DFT results

crystal & symmetry & functional & result \\
\hline
Ba2Ag2Au & Amm2 & DFT (r2SCAN) & Drude plasma frequency 3.12 eV; root mean square (RMS) electron velocity on the Fermi surface 4.75 ×10⁵ m/s; figure of merit ρ$_{0λ}$ 26.6 ×10⁻¹⁶ Ω m²; minimum plasma frequency 2.94 eV; highest plasma frequency ω$_{p}$ in any direction 3.38 eV; product of bulk resistivity and mean free path (ρ$_{0λ}$) along the optimal axis 23.5 ×10⁻¹⁶ Ω m² \\
F-43m AlP(110) on Pnma SrIn2O4(001) & - & r²SCAN+rVV10 & work of separation per unit area 1.13 J/m²; minimum atom–atom distance between film and substrate 1.70 angstrom; dipole-induced potential shift at the interface 1.32 eV \\